Calculated properties

Calculations on monoclinic niobium oxide diiodide (C2, No. 5) with r2SCAN+rVV10 yield a hole effective mass along the c axis of 1.2 m_0, an effective hole mass mh along the reciprocal axis a* of 3.1 m_0 and a hole effective mass along b of 30 m_0.
With r2SCAN with HSE06 band edges, we obtain for the point defect V(Ga) in monoclinic GaAl7N8 (Cm, No. 8) a (2-/3-) CTL above the VBM of 3.25 eV and a (2-/3-) CTL below the CBM of 1.98 eV.
Calculations on Fe2Pd2Au (C2/m) with r2SCAN yield a mean net atomic charge of Fe from Bader analysis of 0.70 e, a mean net atomic charge of Pd from Bader analysis of -0.40 e and a mean net atomic charge of Au from Bader analysis of -0.61 e.
With r2SCAN+U, we obtain for trigonal Tl2MoF6 (P-3m1, No. 164) an electron DOS mass mde of 4.8 m_0, an electron effective density of states (Nc) at 300 K of 2.6e+20 per cm³, a splitting between the lowest CB and the next like-spin CB of 2.09 eV, an energy separation to the opposite-spin conduction band minimum of 1.06 eV, a hole mass of 10 m_0 and a hole DOS mass mdh of 15 m_0.
Calculations on the point defect V(Al)^0 (14-fold site) in tetragonal Ru5CoAl6 (P4/mmm, No. 123) (24-atom supercell, elemental reference states) with r2SCAN yield a defect formation enthalpy ΔHf of 4.73 eV.
Calculations on triclinic C6H14Cl2FeNO5 (P-1, No. 2) with r2SCAN+rVV10 yield an electric field gradient Vzz at N of -3.09 ×10²¹ V/m², a η of the EFG at N of 0.09, a magnitude of CQ(N) of 1.53 MHz, a max. NQR freq. (N) of 1.18 MHz, an electric field gradient Vzz at Fe of 1.57 ×10²¹ V/m² and a η of the EFG at Fe of 0.56.
With HSE06, we obtain for SrPa2N4 (Cmcm) a theoretical bandgap energy of 1.84 eV.
With r2SCAN+rVV10, we obtain for SnTe5 (P-3m1) a net spin moment of 0.00 μ_B/atom.
Calculations on negative charge carriers (e⁻) in trigonal Ba3MgSi2O8 (P-3, No. 147) with HSE06 + SOC yield a thermopower at 900 K for a doping level of 1e+18 cm⁻³ of -711 μV/K, a thermopower at 900 K for a doping level of 1e+19 cm⁻³ of -513 μV/K, a thermopower at 900 K for a doping level of 1e+20 cm⁻³ of -316 μV/K and a thermopower at 900 K for a doping level of 1e+21 cm⁻³ of -124 μV/K.
With r2SCAN with HSE06 band edges, we obtain for Cu on Ag's site in AgCuAl2O4 (P-6m2) (in the growth that favours it most) a defect formation energy at the valence band maximum (q = 0) of -0.02 eV.
With r2SCAN+U, we obtain for orthorhombic Y3Ti4O12 (Pnma, No. 62) an E_above_hull of 0.0 meV per atom and a ρ of 4.95 g cm⁻³.
Calculations on cubic ZnSi64 (P-43m, No. 215) with r2SCAN yield an arithmetic mean of the phonon frequencies of 328 cm^-1, a Debye temperature from the mean phonon frequency of 630 K, a width of the widest forbidden frequency range between phonon bands of 0 cm^-1, a zero-point energy of 61.0 meV per atom and a specific heat at constant volume at 298 K of 0.694 J g⁻¹ K⁻¹.
Calculations on hexagonal Zr3Nb2Sn3 (P63/mcm, No. 193) with r2SCAN yield a theoretical SOC-corrected band gap of 0.00 eV.
With r2SCAN, we obtain for tetragonal Y2Ir4ZnGa3 (P-4m2, No. 115) an intensity reflection coefficient at 450 nm of 56 %, an intensity reflection coefficient at 550 nm of 55 %, an intensity reflection coefficient at 633 nm of 57 % and an intensity reflection coefficient at 650 nm of 57 %.
Calculations on a (100) slab of tetragonal FrTl2Cl3 (I4/mmm, No. 139) (d_slab = 7.0 Å) with PBEsol yield an E_vac − E_VBM of 5.23 eV.
Calculations on orthorhombic Sr2Ga3Ge4 (Cmce, No. 64) with r2SCAN yield a Re εr at 633 nm wavelength of -8.6 and an Im(ε) at 633 nm of 27.
Calculations on tetragonal Y3Ir2Au (P4/mmm, No. 123) with r2SCAN yield a Re εr at 633 nm wavelength of -6.7 and an Im(ε) at 633 nm of 9.8.
Calculations on VCo3Se4 (P-43m) with PBEsol yield a formation energy per atom of -0.37 eV atom⁻¹.
With r2SCAN, we obtain for tetragonal FeNi14Si (P4/mmm, No. 123) a net spin moment of 0.73 μ_B/atom.
Calculations on tetragonal ZrTaN (P4/nmm, No. 129) with PBEsol + SOC yield a superconducting gap Δ of 0.17 meV, a relative width of the superconducting gap distribution of 170 %, a London penetration depth λL of 47 nm, a ξ of 440 nm, an electronic specific heat coefficient γ including electron-phonon enhancement of 5.1 mJ/(K² mol of formula units) and a total DOS at the Fermi level (both spins) of 0.49 per eV per atom.
With r2SCAN+rVV10, we obtain for orthorhombic K3LiTe2 (Ibam, No. 72) a K 3p electron count per atom (filled states) of 6.0, a potassium 3p band centre (filled states only, valence band top at zero) of -13.75 eV, a Te 5s electron count per atom (filled states) of 1.8, a tellurium 5s band centre (filled states only, valence band top at zero) of -9.10 eV, a Te 5p electron count per atom (filled states) of 5.4 and a tellurium 5p band centre (filled states only, valence band top at zero) of -0.66 eV.
Calculations on FeAsTe (P21/c) with r2SCAN yield an rms vibrational amplitude of Te in the a direction at 298 K of 0.061 Å, a root-mean-square displacement of tellurium atoms along b at 298 K of 0.059 Å and a √⟨u_c²⟩ of Te at 298 K of 0.060 Å.
With r2SCAN, we obtain for tetragonal SrPdCuGe2 (I-4m2, No. 119) (16 GPa) a wavenumber of the lowest-lying optical phonon at the Brillouin zone centre (negative if imaginary) of 70.00 cm^-1.
In the lab, SnO2 (P42/mnm) shows an electron mass of 0.3 m_e (density-of-states). With r2SCAN+rVV10, without spin-orbit coupling, over all directions, we obtain for cassiterite (tin dioxide) an average electron effective mass of 0.22 m_0.
With r2SCAN+rVV10, we obtain for tetragonal Rb3PaS8 (I-42m, No. 121) an electron DOS mass mde of 16 m_0, an electron effective density of states (Nc) at 300 K of 1.6e+21 per cm³, a spacing of the two lowest CBs of 0.00 eV, a hole mass of 1.6 m_0, a hole DOS mass mdh of 2.4 m_0 and a NV (300 K) of 9.4e+19 per cm³.
With HSE06, we obtain for the point defect Ru(Si) in orthorhombic Si2CN4 (Aea2, No. 41) (site fraction 1/8) a cell length a of 7.236 Å, a length of lattice vector b of 5.550 Å, a lattice parameter c of 4.896 Å, a mean distance between the dopant and its 4 nearest neighbours of 1.925 Å and a relative change in volume per atom of -0.251 %.
Calculations on Ba3Fe2GaO9 (P-3m1) with r2SCAN+U yield a net spin moment of 0.47 μ_B/atom.
With r2SCAN, we obtain for tetragonal Sr2Au4Ga3Al (P-4m2, No. 115) a Sr 4d contribution to N(EF) in states per eV per Sr atom of 0.50, an Au 5d contribution to N(EF) in states per eV per Au atom of 0.095, a Ga 4s contribution to N(EF) in states per eV per Ga atom of 0.044, a Ga 4p contribution to N(EF) in states per eV per Ga atom of 0.56 and an Al 3p contribution to N(EF) in states per eV per Al atom of 0.47.
With r2SCAN, we obtain for Ga2(HPO3)3 (P63/m) (at 600 K) a phononic part of the thermal conductivity of 1.6 W/(m·K), an isotopically pure lattice thermal conductivity of 1.6 W/(m·K), a κph with boundary scattering for 100 nm grains of 1.4 W/(m·K), a lattice component of thermal diffusivity of 0.57 mm²/s, a volumetric heat capacity at constant volume of 2.82 MJ/(m³ K) and a heat-capacity-weighted phonon–phonon linewidth in per cent of frequency of 5.8.
Calculations on Rh5Ni (P4/mmm) (-1% uniaxial strain along [001]) with HSE06 yield a wavenumber of the lowest-lying optical phonon at the Brillouin zone centre (negative if imaginary) of 101.4 cm^-1.
With r2SCAN+rVV10, we obtain for trigonal Cs3RbCd2Br8 (P-3m1, No. 164) an E_above_hull of 86 meV per atom, a cohesive energy (E_coh) of 2.83 eV atom⁻¹ and a ρ of 3.85 g cm⁻³.
With HSE06, we obtain for monoclinic C12H8CuN4O2 (P21, No. 4) a theoretical bandgap energy of 3.12 eV.